Simulation summary

compound, symmetry, functional, result
RbKZnSn, P21/m, r²SCAN, field gradient Vzz (Rb) -2.66 ×10²¹ V/m²; field gradient's asymmetry (Rb) 0.00; quadrupole coupling size (Rb) 8.58 MHz; highest NQR line (Rb) 4.29 MHz; field gradient Vzz (K) 0.72 ×10²¹ V/m²; field gradient's asymmetry (K) 0.71
C18H18N2, P-1, r2SCAN+rVV10, field gradient Vzz (N) -10.4 ×10²¹ V/m²; field gradient's asymmetry (N) 0.48; quadrupole coupling size (N) 5.15 MHz; highest NQR line (N) 4.48 MHz
Ti2Ta6V, C2/m, r²SCAN, field gradient Vzz (Ti) -0.66 ×10²¹ V/m²; field gradient's asymmetry (Ti) 0.53; quadrupole coupling size (Ti) 3.94 MHz; highest NQR line (Ti) 0.819 MHz; field gradient Vzz (V) -0.88 ×10²¹ V/m²; field gradient's asymmetry (V) 0.86
Ca2WMoO6, C2/m, r2SCAN+U, field gradient Vzz (Mo) 5.33 ×10²¹ V/m²; field gradient's asymmetry (Mo) 0.34; quadrupole coupling size (Mo) 2.83 MHz; highest NQR line (Mo) 0.832 MHz
Gd5CuBi3, P6_3/mcm, r2SCAN+rVV10, field gradient Vzz (Cu) -0.92 ×10²¹ V/m²; field gradient's asymmetry (Cu) 0.00; quadrupole coupling size (Cu) 4.88 MHz; highest NQR line (Cu) 2.44 MHz; field gradient Vzz (Bi) 11.1 ×10²¹ V/m²; field gradient's asymmetry (Bi) 0.47
Rb2YPuS4, P2/m, r2SCAN+rVV10, field gradient Vzz (Y) 2.46 ×10²¹ V/m²; field gradient's asymmetry (Y) 0.05
CsLaCuO3, C2/m, r2SCAN+U, field gradient Vzz (Cs) -16.3 ×10²¹ V/m²; field gradient's asymmetry (Cs) 0.29; quadrupole coupling size (Cs) 1.35 MHz; highest NQR line (Cs) 0.287 MHz; field gradient Vzz (La) 8.04 ×10²¹ V/m²; field gradient's asymmetry (La) 0.09
Ag14Sn2Te9, P-1, r2SCAN+rVV10, field gradient Vzz (Sn) -4.46 ×10²¹ V/m²; field gradient's asymmetry (Sn) 0.60
Ti4RuBi2, I4/mcm, r²SCAN, field gradient Vzz (Ti) 2.40 ×10²¹ V/m²; field gradient's asymmetry (Ti) 0.18; quadrupole coupling size (Ti) 14.3 MHz; highest NQR line (Ti) 3.06 MHz; field gradient Vzz (Ru) -4.71 ×10²¹ V/m²; field gradient's asymmetry (Ru) 0.00
V4Cr3Pt, P4/mmm, r²SCAN, field gradient Vzz (V) -0.59 ×10²¹ V/m²; field gradient's asymmetry (V) 0.39; quadrupole coupling size (V) 0.743 MHz; highest NQR line (V) 0.157 MHz
Mg2Ag6Ga3, P-1, r²SCAN, field gradient Vzz (Mg) -0.76 ×10²¹ V/m²; field gradient's asymmetry (Mg) 0.25; quadrupole coupling size (Mg) 3.66 MHz; highest NQR line (Mg) 1.08 MHz
MgZrAu, P6_3/mmc, r²SCAN, field gradient Vzz (Mg) -0.16 ×10²¹ V/m²; field gradient's asymmetry (Mg) 0.00; quadrupole coupling size (Mg) 0.780 MHz; highest NQR line (Mg) 0.234 MHz; field gradient's asymmetry (Zr) 0.00
NbVO4, C2/c, r2SCAN+U, field gradient Vzz (Nb) -12.1 ×10²¹ V/m²; field gradient's asymmetry (Nb) 0.61; quadrupole coupling size (Nb) 93.5 MHz; highest NQR line (Nb) 15.1 MHz; field gradient Vzz (V) -7.59 ×10²¹ V/m²; field gradient's asymmetry (V) 0.50
Sr2RhTiO6, Fm-3m, r²SCAN, field gradient Vzz (Sr) 0.00 ×10²¹ V/m²; field gradient Vzz (Rh) 0.00 ×10²¹ V/m²; field gradient Vzz (Ti) 0.00 ×10²¹ V/m²; field gradient Vzz (O) 8.15 ×10²¹ V/m²; field gradient's asymmetry (O) 0.00; quadrupole coupling size (O) 5.04 MHz